Compound	Space group	Case	Theory	Remark	Result
trigonal BiSiTe$_3$	P$\bar{3}$1m	Bi/Te site exchange, charge: 0	r2SCAN+rVV10	-	ΔE for site exchange of a nearby atom pair 1.68 eV
rhombohedral TlHoTe$_2$ (thallium holmium telluride)	R$\bar{3}$m	-	r2SCAN+rVV10	-	bulk modulus 37 GPa
ZrTiB4	P6/mmm	-	PBEsol	-	atomic volume 9.2 Å3/atom
orthorhombic intermetallic Co$_2$Ni$_5$Pd	Immm	-	r2SCAN	-	magnetic polarization J 1.00 T; spin polarization P at the Fermi energy -74 %
monoclinic SnNb$_4$Se$_8$ (tin niobium selenide)	C2/m	recoil-free γ-ray resonance absorption by tin-119	r2SCAN+rVV10	-	Sn isomer shift δ (vs. CaSnO$_3$ or SnO$_2$) 3.71 mm/s; quadrupole splitting ΔE$_Q$ of Sn -0.15 mm/s; principal EFG component V$_{zz}$ at the Sn site 1.72 ×10²¹ V/m²; tin electric field gradient (EFG) asymmetry parameter 0.45
tetragonal intermetallic NiPdPt$_2$	P4/mmm	-	r2SCAN	-	average Bader volume of Ni 9.6 Å³; average Bader volume of Pd 14.2 Å³; average Bader volume of Pt 16.4 Å³
trigonal CoPtW$_2$P$_4$ (cobalt platinum tungsten phosphide)	P$\bar{3}$m1	-	HISS+SOC	-	theoretical band gap 0.00 eV
Ta2Mn	I4/mmm	-	r2SCAN	-	enthalpy of formation -0.07 eV per atom
tetragonal intermetallic LaSc$_5$Ag$_4$	P4/mmm	-	r2SCAN	-	interband part of Im ε(ω) at a photon energy of 0.5 eV 70; interband part of Im ε(ω) at a photon energy of 0.75 eV 38; interband part of Im ε(ω) at a photon energy of 1 eV 23; interband part of Im ε(ω) at a photon energy of 1.25 eV 17; interband part of Im ε(ω) at a photon energy of 1.5 eV 15; interband part of Im ε(ω) at a photon energy of 2 eV 11
tetragonal intermetallic La$_3$Zn$_2$Ga	P4/mmm	-	r2SCAN	-	per-atom electron population of the occupied La(5d) states 2.5; occupied La 5d band center relative to the Fermi level -1.62 eV; per-atom electron population of the occupied La(4f) states 0.2; occupied La 4f band center relative to the Fermi level -0.94 eV; per-atom electron population of the occupied Zn(3d) states 9.9; occupied Zn 3d band center relative to the Fermi level -7.19 eV
tetragonal CaIr$_2$Zn$_2$B (calcium iridium zinc boride)	P4/mmm	-	r2SCAN	-	average Ca Bader charge 1.44 e; average Ir Bader charge -0.73 e; average Zn Bader charge 0.05 e; average B Bader charge -0.08 e
Gd3RuO7	Cmcm	(001) surface, ending in half a plane of O over half a plane of GdRu, half a plane of O and Gd2O3	r2SCAN	-	surface energy 1.32 J m-2
triclinic SrVF$_6$ (strontium vanadium fluoride)	P$\bar{1}$	-	r2SCAN+U	-	C$_{45}$ 6.6 GPa; C$_{46}$ 9.1 GPa; C$_{56}$ 7.9 GPa
tetragonal CeAcB$_{12}$ (cerium actinium boride)	P4/mmm	-	r2SCAN	-	density of states at the Fermi level with spin-orbit coupling 0.18 per eV per atom
amorphous 50.4In$_2$O$_3$-37.4SiO$_2$-12.2Ga$_2$O$_3$ (mol%)	-	-	r2SCAN+rVV10	a learned potential made the glass	density ρ 5.586 g/cm^3; Young modulus 103.092 GPa; ⟨CN_cation⟩ 5.090; avg. bond length 2.024 Å; ΔE$_{form}$ -2.112 eV per atom
CaAu2Cd5	Immm	(112) surface	r2SCAN	-	workfunction 3.81 eV
beta-TeO2	Pbca	interstitial Te	DD-RSH-CAM	further charges may be stable	(+4/+2) CTL above the VBM 1.46 eV; (+4/+2) CTL below the CBM 2.58 eV; (+2/0) CTL above the VBM 2.57 eV; (+2/0) CTL below the CBM 1.48 eV
ScMg3Zr3	P63/m	-	r2SCAN	-	electronic DOS at the Fermi energy 0.83 per eV per atom
tetragonal Ca$_4$BiAs$_2$ (calcium bismuth arsenide)	I$\bar{4}$2d	-	r2SCAN+rVV10	-	optical dielectric constant (real part, 633 nm) 6.4; imaginary permittivity ε″ at 633 nm 0.58
tetragonal LaAuSi$_3$ (lanthanum gold silicide)	I4mm	-	r2SCAN	-	average La Bader charge 1.59 e; average Au Bader charge -1.34 e; average Si Bader charge -0.08 e
ErZrSbO5	P2/c	-	r2SCAN	-	density ρ 6.79 g/cm^3; decomposition energy (negative if stable) 27 meV atom⁻¹
Y2Ni3CuGa4	P-4m2	-	r2SCAN	-	lightness (L*) 79; a* (CIELAB colour) 4; CIELAB b* 9; chroma in the CIE L*a*b* colour space 10
orthorhombic Ba$_3$CaSi$_2$ (barium calcium silicide)	Ibam	absolute temperature 600 K	r2SCAN	-	cubic-to-harmonic force ratio in percent at classical thermal displacements 28; percent of heat-carrying phonon scattering due to four-phonon processes 24; off-diagonal contribution to lattice thermal conductivity in percent 25
high-temperature BaSiO$_3$	-	-	r2SCAN	-	Ba-projected mean phonon frequency 94 cm-1; Si-projected mean phonon frequency 585 cm-1; O-projected mean phonon frequency 465 cm-1